Calculated properties

[DFT-PBEsol] rock-salt rubidium fluoride (Fm3̄m, No. 225) (remark: doubtful): hole mass (harmonic mean over directions) = 2.732 m_e
[PBE+D3(BJ)] trigonal W₄PS₅Se₂ (P3m1, No. 156), two dopants in close proximity: lattice constant a = 6.412 Å, lattice constant c = 11.91 Å, shortest distance between the two P atoms = 3.095 Å